First-principles data

KScSeTe (space group R3m) by PET-MAD-S 1.6 (machine-learned potential) (remark: without LO-TO splitting) => top zone-centre optical mode 271 1/cm
Cu1 La1 S2 (space group P3m1) by PBEsol (remark: without LO-TO splitting) => top zone-centre optical mode 326 1/cm
C1 Nb6 P2 (space group C2/m) by SevenNet-l3i5 (machine-learned potential) (remark: without LO-TO splitting) => top zone-centre optical mode 698 1/cm
Ba1 Mn2 O14 P4 (space group P1̄) by r2SCAN+U (remark: without LO-TO splitting) => top zone-centre optical mode 1254 1/cm